Simulation summary

PET-OMat-S (machine-learned potential) gives Hf2ZrN2 (space group R3m) a unit cell volume (hexagonal axes) of 213.9 Å³, a number of atoms in the cell of 15 and a volume per atom of 14.26 Å³.
DFT (LDA) gives SiGe (space group P-3m1) a unit cell volume (4 atoms) of 83.18 Å³.
DFT-r2SCAN predicts that YAgAu2Al2 (space group P-3m1) has a cell volume of 114.1 Å³ and a number of atoms in the cell of 6.
rVV10 predicts that RbPb2Cl5 (space group P21/c) has a volume of the unit cell of 909.8 Å³ and a number of formula units Z of 4.
DFT-r2SCAN predicts that Sc2TiCN2 (space group I4/mmm) has a unit cell volume of 131.5 Å³, a number of formula units Z of 2 and a volume per atom of 10.96 Å³.
DFT-r2SCAN gives Gd2Cr2C3 (space group C2/m) a unit cell volume of 193.1 Å³, a number of atoms in the cell of 14 and a volume per atom of 13.79 Å³.
r2SCAN+rVV10 predicts that CuHf4S8 (space group F-43m) has a conventional cell volume (Z = 4) of 1084 Å³.
MACE-MPA-0 (machine-learned potential) gives ZrWO5 (space group P1) a unit cell volume of 314.8 Å³ and a number of atoms in the cell of 21.
DFT-r2SCAN predicts that Zr8Ge8Sb3AsTe4 (space group Pm) has a unit cell volume (Z = 1) of 509.8 Å³ and a volume per atom of 21.24 Å³.
PET-MAD-S 1.6 (machine-learned potential) gives normal spinel Mg2TiO4 a volume of the unit cell of 590.1 Å³ and a number of atoms in the cell of 56.
DFT-HSE06 predicts that Ba3Sn2 (space group R-3) has a unit-cell volume (hexagonal axes, Z = 9) of 2039 Å³.
BEEF-vdW gives CsLiTeO3 (space group R3m) a cell volume V (hexagonal axes, Z = 3) of 451.4 Å³ and a volume per atom of 25.08 Å³.